Computed values

r2SCAN+rVV10 predicts that Rb2CuSbCl6 (Fm-3m) has a principal component of the electric field gradient at the rubidium site of 0.00 ×10²¹ V/m², a principal component of the electric field gradient at the copper site of 0.00 ×10²¹ V/m², a principal component of the electric field gradient at the antimony site of 0.00 ×10²¹ V/m², a principal component of the electric field gradient at the chlorine site of 13.5 ×10²¹ V/m², a η of the EFG at Cl of 0.00 and a magnitude of e²qQ/h at the Cl site of 26.7 MHz.
r2SCAN predicts that orthorhombic La2CuGa (Pmmn) has a principal component of the electric field gradient at the lanthanum site of -5.07 ×10²¹ V/m², a η of the EFG at La of 0.53, a magnitude of e²qQ/h at the La site of 25.3 MHz, a highest NQR transition frequency for La of 5.25 MHz, a principal component of the electric field gradient at the copper site of 3.54 ×10²¹ V/m² and a η of the EFG at Cu of 0.22.
r2SCAN predicts that Sr2CaRh4Sn3 (P-4m2) has a principal component of the electric field gradient at the strontium site of -2.13 ×10²¹ V/m², a η of the EFG at Sr of 0.66, a magnitude of e²qQ/h at the Sr site of 15.7 MHz, a highest NQR transition frequency for Sr of 2.52 MHz, a principal component of the electric field gradient at the calcium site of 3.36 ×10²¹ V/m² and a η of the EFG at Ca of 0.00.
r2SCAN gives alpha-BaCu4S3 a principal component of the electric field gradient at the barium site of -3.16 ×10²¹ V/m², a η of the EFG at Ba of 0.14, a magnitude of e²qQ/h at the Ba site of 18.0 MHz and a highest NQR transition frequency for Ba of 9.05 MHz.
r2SCAN+rVV10 gives Ca4P (Pm-3m) a principal component of the electric field gradient at the phosphorus site of 0.00 ×10²¹ V/m².
r2SCAN predicts that KNaCdO2 (C2/c) has a principal component of the electric field gradient at the potassium site of -2.50 ×10²¹ V/m², a η of the EFG at K of 0.84, a magnitude of e²qQ/h at the K site of 3.64 MHz, a highest NQR transition frequency for K of 2.03 MHz, a principal component of the electric field gradient at the sodium site of -1.74 ×10²¹ V/m² and a η of the EFG at Na of 0.36.
r2SCAN gives orthorhombic YFe6Zn6 (Immm) a principal component of the electric field gradient at the yttrium site of 2.73 ×10²¹ V/m² and a η of the EFG at Y of 0.30.
r2SCAN+rVV10 predicts that tetragonal SrMgBiF (P4/nmm) has a principal component of the electric field gradient at the fluorine site of -1.70 ×10²¹ V/m² and a η of the EFG at F of 0.00.
r2SCAN predicts that trigonal Y3Ag2Ga (P-3m1) has a principal component of the electric field gradient at the gallium site of -0.71 ×10²¹ V/m², a η of the EFG at Ga of 0.00, a magnitude of e²qQ/h at the Ga site of 2.92 MHz and a highest NQR transition frequency for Ga of 1.46 MHz.
r2SCAN gives monoclinic AgCuSe2 (C2/m) a principal component of the electric field gradient at the silver site of -13.8 ×10²¹ V/m², a η of the EFG at Ag of 0.12, a principal component of the electric field gradient at the copper site of -2.53 ×10²¹ V/m², a η of the EFG at Cu of 0.50, a magnitude of e²qQ/h at the Cu site of 13.4 MHz and a highest NQR transition frequency for Cu of 7.00 MHz.
r2SCAN gives orthorhombic TaRuRhIr (Pmmm) a principal component of the electric field gradient at the rhodium site of -1.82 ×10²¹ V/m² and a η of the EFG at Rh of 0.33.
r2SCAN predicts that tetragonal RhPd2Al3 (P4/mmm) has a principal component of the electric field gradient at the rhodium site of 0.85 ×10²¹ V/m², a η of the EFG at Rh of 0.00, a principal component of the electric field gradient at the palladium site of 1.45 ×10²¹ V/m², a η of the EFG at Pd of 0.00, a magnitude of e²qQ/h at the Pd site of 23.1 MHz and a highest NQR transition frequency for Pd of 6.92 MHz.